Calculated properties

Formula	Symmetry	Method	Result
vacancy-ordered double perovskite K2PdCl6	Fm-3m	r²SCAN+rVV10	cell volume V (36 atoms) 891.4 Å³
cubic Lu2HgS4	Fd-3m, no. 227	r2SCAN	unit cell volume (Z = 8) 1361 Å³
K3TlCr2O8	P-3m1	r2SCAN	unit cell volume 250.3 Å³; number of formula units Z 1; volume per atom 17.88 Å³
In2Al2P3As	R3m	LDA	conventional cell volume (hexagonal axes, 24 atoms) 552.0 Å³
hexagonal K2ThF6	P-62m, no. 189	PBE0	unit-cell volume (Z = 1) 145.5 Å³; volume per atom 16.17 Å³
monoclinic Ba(OH)2 (barium hydroxide)	P21, no. 4	r²SCAN+rVV10	cell volume (Z = 2) 120.2 Å³
PtPS	P213	PBEsol	cell volume 194.4 Å³; number of atoms in the cell 12
rhombohedral BiSbSTe2	R3m, no. 160	PBE+D3(BJ)	volume of the conventional unit cell (hexagonal axes) 441.6 Å³; number of atoms in the cell 15
In4Ga4P5As3	P1	PET-MAD-S 1.6 (machine-learned potential)	unit cell volume (16 atoms) 381.5 Å³; volume per atom 23.84 Å³
monoclinic Li5VOF5	C2/m, no. 12	r²SCAN+U	unit-cell volume (24 atoms) 209.0 Å³
tetragonal WRh2Cu	I4/mmm, no. 139	PET-OMat-S (machine-learned potential)	volume of the unit cell 111.5 Å³; number of formula units Z 2
orthorhombic GeCSi6	Cmm2, no. 35	PET-MAD-S 1.6 (machine-learned potential)	unit cell volume 300.5 Å³; number of formula units Z 2; volume per atom 18.78 Å³
PbGe4SiN8	I-4	r2SCAN	volume of the conventional unit cell 333.4 Å³; number of formula units Z 2; volume per atom 11.91 Å³
monoclinic Ti3V2N4	C2/m, no. 12	GFN1-xTB (tight binding)	cell volume V (Z = 2) 161.2 Å³
tetragonal Ge2NbZrO6	P4/mmm, no. 123	PBEsol	unit cell volume 131.3 Å³; number of atoms in the cell 10
tetragonal Cs2CdZnF6	I4/mmm, no. 139	PBEsol	unit cell volume 324.5 Å³; number of formula units Z 2; volume per atom 16.22 Å³
rhombohedral CsRb2YI6	R3, no. 146	r²SCAN+rVV10	volume of the unit cell (hexagonal axes, Z = 3) 1546 Å³
monoclinic Ge4SSe3	Pm, no. 6	LDA	unit cell volume 166.4 Å³; number of formula units Z 1
cubic GaP (gallium phosphide)	Pa-3, no. 205	GFN1-xTB (tight binding)	volume of the unit cell (Z = 8) 335.4 Å³
triclinic CsKSiTe2S	P-1, no. 2	r²SCAN+rVV10	volume of the unit cell (12 atoms) 455.9 Å³
monoclinic Mg3NiO4	Cm, no. 8	r²SCAN+U	unit cell volume (Z = 2) 189.9 Å³
rhombohedral Rh3In2S2	R-3m, no. 166	r2SCAN	cell volume (hexagonal axes, 21 atoms) 374.1 Å³; volume per atom 17.81 Å³
tetragonal Th3Au4Sn4	I-42m, no. 121	r2SCAN	conventional cell volume (22 atoms) 630.7 Å³
trigonal La2Pt5Bi	P-3m1, no. 164	r2SCAN	volume of the unit cell (Z = 1) 181.9 Å³